First-principles data

Crystal	Symmetry	Case	Functional	Resistivity–mean free path product in the basal plane [10⁻¹⁶ Ω m²]	ρ_0 × λ (∥ c) [10⁻¹⁶ Ω m²]
α-Ta2C	-	-	SG4	24.66	19.96
AlHfZn	I4mm, tetragonal	-	r²SCAN	9.421	25.09
MgY2Cu	P4/mmm, tetragonal	constrained to the MgY2Ag lattice	r²SCAN	12.88	16.54